At the DFT (PBEsol) level, SrZrO3 (Imma) shows a volume of the conventional unit cell of 305.5 Å³, a number of atoms in the cell of 20 and a volume per atom of 15.28 Å³.

At the DFT (r2SCAN) level, Ga$_{2}$Mn$_{5}$Ge (P4/mmm) shows a volume of the conventional unit cell of 115.5 Å³, a number of atoms in the cell of 8 and a volume per atom of 14.44 Å³.

According to PET-OMat-S (machine-learned potential), Ag$_{2}$CuCo (Fm$\bar{3}$m) has a unit cell volume of 235.7 Å³ and a number of formula units Z of 4.

According to r2SCAN+U, VMnCoO$_{4}$ (Cm) has a unit cell volume (28 atoms) of 302.4 Å³.

At the DFT (r2SCAN) level, NbLi$_{3}$O$_{4}$ (P2/c) shows a unit cell volume of 148.6 Å³ and a number of formula units Z of 2.

At the DFT (r2SCAN) level, Y$_{2}$S$_{3}$ (P2$_{1}$/m) shows a conventional cell volume (Z = 4) of 465.0 Å³.

According to DFT (r2SCAN), KOsO3 (R-3m) has a cell volume (hexagonal axes, 45 atoms) of 615.1 Å³.

At the DFT (r2SCAN) level, AlIn$_{3}$N$_{2}$AsP (P1) shows a conventional cell volume of 343.2 Å³ and a number of atoms in the cell of 16.

According to optB86b-vdW, wulfenite (PbMoO4) (I41/a) has a unit cell volume of 354.1 Å³ and a number of atoms in the cell of 24.

According to MACE-MPA-0 (machine-learned potential), V$_{4}$WNb (F$\bar{4}$3m) has a unit cell volume of 355.6 Å³ and a number of atoms in the cell of 24.

According to DFT (r2SCAN), HgCdS$_{2}$ (R$\bar{3}$m) has a unit-cell volume (hexagonal axes) of 318.3 Å³, a number of atoms in the cell of 12 and a volume per atom of 26.53 Å³.

According to hybrid DFT (HSE06), Cd2PbS3 (P63mc) has a conventional cell volume (12 atoms) of 342.1 Å³.

According to DFT (r2SCAN), NbInS$_{2}$ (P6$_{3}$/mmc) has a unit cell volume (8 atoms) of 162.8 Å³.

At the BEEF-vdW level, CdMgNa$_{2}$As$_{2}$ (P$\bar{4}$m2) shows a volume of the unit cell of 143.4 Å³ and a number of atoms in the cell of 6.

According to rigid-ion Morse (force field), Zn$_{5}$MgO$_{6}$ (P3m1) has a unit cell volume of 140.4 Å³, a number of atoms in the cell of 12 and a volume per atom of 11.70 Å³.

At the DFT (PBEsol) level, LaRhSn2 (Cmcm) shows a unit cell volume of 387.6 Å³, a number of atoms in the cell of 16 and a volume per atom of 24.23 Å³.

According to DFT (PBEsol), CuAgBa$_{2}$ (R3m) has a volume of the unit cell (hexagonal axes, Z = 3) of 438.2 Å³.

At the DFT (r2SCAN) level, YGe$_{3}$ (Pm$\bar{3}$m) shows a volume of the unit cell of 79.65 Å³ and a number of formula units Z of 1.

At the DFT (PBE) level, RuPtAuCu (Pmm2) shows a unit cell volume (Z = 1) of 59.96 Å³.

At the DFT (PBEsol) level, MnP-type PdGe shows a conventional cell volume (Z = 4) of 126.7 Å³.

At the DFT (r2SCAN) level, LiSr(CO3)F (P-6) shows a cell volume V of 82.04 Å³ and a number of formula units Z of 1.

At the r2SCAN+rVV10+SOC level, GaLiK$_{2}$As$_{2}$ (Cmce) shows a unit cell volume (Z = 8) of 1165 Å³ and a volume per atom of 24.27 Å³.

According to DFT (LDA), 6H-CdI$_{2}$ (P3m1) has a unit cell volume (Z = 3) of 301.0 Å³.

At the PET-OMAD-S (machine-learned potential) level, LiMgPdSn (F-43m) shows a unit cell volume of 265.2 Å³ and a number of formula units Z of 4.

At the DFT (r2SCAN) level, Zn$_{8}$SSe$_{2}$Te$_{5}$ (Pmm2) shows a volume of the unit cell of 413.3 Å³ and a number of atoms in the cell of 16.

At the DFT (r2SCAN) level, CdSiAs2 (C222) shows a unit cell volume of 574.1 Å³ and a number of atoms in the cell of 24.

According to r2SCAN+rVV10, Y4Si9 (P1) has a unit cell volume (Z = 3) of 782.0 Å³.

According to r2SCAN+U+rVV10, SnCr$_{2}$O$_{5}$ (C2/c) has a volume of the unit cell (32 atoms) of 334.1 Å³.

At the DFT (r2SCAN) level, Sc$_{3}$In$_{2}$Ga$_{3}$BAl$_{3}$N$_{12}$ (P3) shows a volume of the unit cell (24 atoms) of 285.7 Å³.

At the PET-OMat-S (machine-learned potential) level, VNbC (P3m1) shows a cell volume of 37.88 Å³ and a number of formula units Z of 1.

At the hybrid DFT (HSE06) level, Zn$_{3}$Cd$_{2}$Te$_{5}$ (I$\bar{4}$m2) shows a unit cell volume of 628.8 Å³ and a number of atoms in the cell of 20.

According to DFT (r2SCAN), Zn$_{2}$AgLaSi (Imm2) has a unit cell volume of 195.6 Å³ and a number of atoms in the cell of 10.